DFT results

compound & space group & case & method & result & expt. \\
\hline
Ba2MgAu4Si3 & P-4m2 & - & DFT-r2SCAN & length of lattice vector a 4.550 Å; c 10.58 Å & - \\
Hg2Zn4S5Se & R3m, No. 160 & - & DFT-HSE06 & length of lattice vector a 3.976 Å; c 58.90 Å; density 5.573 g/cm³; mean nearest-neighbour distance 2.385 Å; minimum first-shell distance around Se 2.450 Å; maximum distance from Se to its first-shell neighbors 2.628 Å & - \\
Sc2RuZn2 & I4/mmm, No. 139 & copper on the zinc site, 1 out of 10 & DFT-r2SCAN & length of lattice vector a 3.255 Å; c 15.77 Å; ⟨d⟩ from the doped site to its 4 NNs 2.582 Å; per-atom volume change ΔV/V0 -1.308 % & - \\
Rb2AcBiS4 & P2/m, No. 10 & at 2 GPa & DFT-r2SCAN & length of lattice vector a 7.350 Å; unit-cell edge length b 4.260 Å; c 7.947 Å; density 5.159 g/cm³; mean nearest-neighbour distance 2.983 Å; minimum first-shell distance around Rb 3.258 Å & - \\
Ba3Sr4O7 & Immm, No. 71 & lead on the strontium site (site 2 of 2), 1 out of 8 & DFT-HSE06 & length of lattice vector a 3.771 Å; unit-cell edge length b 5.319 Å; c 26.57 Å; ⟨d⟩ from the doped site to its 6 NNs 2.739 Å; per-atom volume change ΔV/V0 0.751 % & - \\
CaTaNO2 & I4/mcm, No. 140 & - & DFT-r2SCAN & length of lattice vector a 5.458 Å; c 8.150 Å; density 7.304 g/cm³; mean nearest-neighbour distance 2.104 Å; average distance d_avg from Ca to the 8 nearest atoms 2.592 Å & - \\
MgCd4S3Te2 & R3m, No. 160 & uniaxially strained by -1.5% along [0001] & DFT-HSE06 & length of lattice vector a 4.349 Å; c 52.52 Å; density 4.780 g/cm³; mean nearest-neighbour distance 2.605 Å; minimum first-shell distance around S 2.530 Å; maximum distance from S to its first-shell neighbors 2.610 Å & - \\
SrO2 & Immm, No. 71 & at 2.5 GPa & DFT-HSE06 & length of lattice vector a 4.179 Å; unit-cell edge length b 4.386 Å; c 4.869 Å; density 4.451 g/cm³; mean nearest-neighbour distance 1.832 Å; minimum first-shell distance around Sr 2.544 Å & SrO2 (tetragonal, I4/mmm) at ambient pressure: density 4.78 g/cm³ (298 K) \\